DFT results

- Zn2CuSr2P3 (P63/mmc): HSE06 hybrid DFT calculated band gap 0.81 eV
- CDP (CsH2PO4) (Fdd2): r2SCAN meta-GGA (remark: doubtful) hole mass (harmonic mean over directions) 5.093 m_e
- Co8O16TeAs2 (P21/c): HSE06 hybrid DFT calculated band gap 2.47 eV
- ordered AlP0.5As0.5 (Pmn21), -1.2% uniaxial strain along [010]: mBJ hole mass (harmonic mean over directions) 0.465 m_e
- TbAl3Cl12 (P3112): r2SCAN+rVV10 mean Bader charge (Tb) 2.14 e, mean Bader charge (Al) 2.46 e, mean Bader charge (Cl) -0.79 e
- Ba2TiSe4 (P21/m): r2SCAN+rVV10 elastic constant (C11) 47.9 GPa, elastic constant (C12) 15.2 GPa, elastic constant (C13) 30.1 GPa, elastic constant (C22) 53.9 GPa, elastic constant (C23) 19.6 GPa, elastic constant (C33) 67.3 GPa
- Hg3Rb2S4 (Ibam), hydrogen at an interstitial site (H_i), in the growth that favours it most: r2SCAN+rVV10 with HSE06 band edges (remark: further charges may be stable) formation energy with Fermi level at valence band top (charge +1) -0.45 eV, formation energy with Fermi level at valence band top (charge -1) 3.94 eV
- Rh6YSb4 (P-6m2): r2SCAN meta-GGA mean Bader charge (Y) 1.77 e, mean Bader charge (Rh) -0.50 e, mean Bader charge (Sb) 0.31 e
- BaCa2Zn3 (P4/mmm): r2SCAN meta-GGA electrons per atom (filled shells, Ba 5p) 6.0, band centre from the Fermi level (filled shells, Ba 5p) -14.09 eV, electrons per atom (filled shells, Zn 3d) 10, band centre from the Fermi level (filled shells, Zn 3d) -7.18 eV
- ZnLa6Ge2S14 (P3): r2SCAN meta-GGA (remark: signs depend on the cell's orientation) Pockels coefficient (r13) -0.98 pm/V, Pockels coefficient (r51) 0.33 pm/V, Pockels coefficient (r22) -0.22 pm/V, Pockels coefficient (r33) 0.20 pm/V, Pockels coefficient (r41) 0.16 pm/V, Pockels coefficient (r11) -0.03 pm/V
- Cu2KAsS3 (P-1): HSE06 hybrid DFT Young's modulus 46.6 GPa, shear modulus 18 GPa, bulk modulus 34 GPa, universal index of elastic anisotropy 1.07
- Rh3ScGe2 (P63/mmc): r2SCAN meta-GGA states at the Fermi level per eV per atom of its element (Sc 3d) 0.32, states at the Fermi level per eV per atom of its element (Rh 4d) 0.29, states at the Fermi level per eV per atom of its element (Ge 4s) 0.026, states at the Fermi level per eV per atom of its element (Ge 4p) 0.23